DFT results

When Cs2AsBr5 (I4mm, #107) is calculated with r²SCAN with spin–orbit coupling, the valence spin splitting is 7 meV, the valence spin splitting coefficient α is 0.14 eV Å, the conduction spin splitting is 0.00 meV and the conduction spin splitting coefficient α is 0.12 eV Å. We ran r²SCAN with spin–orbit coupling on Zn2GeSiN4 (I-42m) and found that its valence spin splitting is 0.00 meV and its conduction spin splitting is 0.00 meV. When KGaSi (P-6m2, #187) is calculated with r²SCAN with spin–orbit coupling, the valence spin splitting is 0.00 meV and the conduction spin splitting is 10 meV. We ran r²SCAN with spin–orbit coupling on C14H18Cl2N2O2Ti (Cc, #9) and found that its valence spin splitting is 0.00 meV and its conduction spin splitting is 0.00 meV. When K3TaO4 (I-42m, #121) is calculated with r²SCAN with spin–orbit coupling, the valence spin splitting is 0.00 meV and the conduction spin splitting is 0.00 meV. We ran r²SCAN with spin–orbit coupling on C8H8N2O4 (P-1, #2) and found that its valence spin splitting is 0.00 meV, its valence spin splitting coefficient α is 0.00 eV Å, its conduction spin splitting is 0.00 meV and its conduction spin splitting coefficient α is 0.00 eV Å. We ran r²SCAN with spin–orbit coupling on BaSn2IF5 (Pmma, #51) and found that its valence spin splitting is 0.00 meV, its valence spin splitting coefficient α is 0.00 eV Å, its conduction spin splitting is 0.00 meV and its conduction spin splitting coefficient α is 0.00 eV Å. When Ac2H2SeS (P-3m1, #164) is calculated with r²SCAN with spin–orbit coupling, the valence spin splitting is 0.00 meV, the valence spin splitting coefficient α is 0.00 eV Å, the conduction spin splitting is 0.00 meV and the conduction spin splitting coefficient α is 0.00 eV Å. When Cs8Bi2Te (Immm, #71) is calculated with r²SCAN with spin–orbit coupling, the valence spin splitting is 0.00 meV, the valence spin splitting coefficient α is 0.00 eV Å, the conduction spin splitting is 0.00 meV and the conduction spin splitting coefficient α is 0.00 eV Å. We ran r²SCAN with spin–orbit coupling on Rb2Hf3OF12 (R-3m, #166) and found that its valence spin splitting is 0.00 meV, its valence spin splitting coefficient α is 0.00 eV Å, its conduction spin splitting is 0.00 meV and its conduction spin splitting coefficient α is 0.00 eV Å. We ran r²SCAN with spin–orbit coupling on LiBaGaN2 (C2/m, #12) and found that its valence spin splitting is 0.00 meV, its valence spin splitting coefficient α is 0.00 eV Å, its conduction spin splitting is 0.00 meV and its conduction spin splitting coefficient α is 0.00 eV Å. When RbPbSb (P63mc, #186) is calculated with r²SCAN with spin–orbit coupling, the valence spin splitting is 220 meV and the conduction spin splitting is 390 meV. We ran r²SCAN with spin–orbit coupling on Aurivillius-phase BaBi2Ta2O9 (I4/mmm, #139) and found that its valence spin splitting is 0.00 meV, its valence spin splitting coefficient α is 0.00 eV Å, its conduction spin splitting is 0.00 meV and its conduction spin splitting coefficient α is 0.00 eV Å. We ran r²SCAN with spin–orbit coupling on CdZnSn2As4 (I-4) and found that its valence spin splitting is 1 meV, its conduction spin splitting is 1 meV and its conduction spin splitting coefficient α is 0.38 eV Å. We ran r²SCAN with spin–orbit coupling on Rb3Ca2PbBr9 (P-3m1, #164) and found that its valence spin splitting is 0.00 meV, its valence spin splitting coefficient α is 0.00 eV Å, its conduction spin splitting is 0.00 meV and its conduction spin splitting coefficient α is 0.00 eV Å. We ran r²SCAN with spin–orbit coupling on C32H28N2S4 (P-1, #2) and found that its valence spin splitting is 0.00 meV, its valence spin splitting coefficient α is 0.00 eV Å, its conduction spin splitting is 0.00 meV and its conduction spin splitting coefficient α is 0.00 eV Å. We ran r²SCAN with spin–orbit coupling on Na2LiScBr6 (R3, #146) and found that its valence spin splitting is 0.00 meV and its conduction spin splitting is 0.00 meV. We ran r²SCAN with spin–orbit coupling on Ca2(O2)F2 (C2/m, #12) and found that its valence spin splitting is 0.00 meV, its valence spin splitting coefficient α is 0.00 eV Å, its conduction spin splitting is 0.00 meV and its conduction spin splitting coefficient α is 0.00 eV Å. We ran r²SCAN with spin–orbit coupling on Ba2CeBr8 (C2/m, #12) and found that its valence spin splitting is 0.00 meV, its valence spin splitting coefficient α is 0.00 eV Å, its conduction spin splitting is 0.00 meV and its conduction spin splitting coefficient α is 0.00 eV Å. We ran r²SCAN with spin–orbit coupling on RbK2BiBr6 (R3, #146) and found that its valence spin splitting is 17 meV, its valence spin splitting coefficient α is 0.12 eV Å, its conduction split off energy is 1.69 eV, its conduction spin splitting is 42 meV and its conduction spin splitting coefficient α is 0.19 eV Å. When InPO4 (I-4) is calculated with r²SCAN with spin–orbit coupling, the valence spin splitting is 3 meV and the conduction spin splitting is 0.00 meV. We ran r²SCAN with spin–orbit coupling on BaCd2S3 (Cmc21, #36) and found that its valence spin splitting is 0.00 meV, its valence spin splitting coefficient α is 0.06 eV Å and its conduction spin splitting is 0.00 meV. When GeS (P4/nmm, #129) is calculated with r²SCAN with spin–orbit coupling, the valence spin splitting is 0.00 meV, the valence spin splitting coefficient α is 0.00 eV Å, the conduction spin splitting is 0.00 meV and the conduction spin splitting coefficient α is 0.00 eV Å. We ran r²SCAN with spin–orbit coupling on Na2CuRhCl6 (R3, #146) and found that its valence spin splitting is 0.00 meV, its valence spin splitting coefficient α is 0.09 eV Å and its conduction spin splitting is 0.00 meV.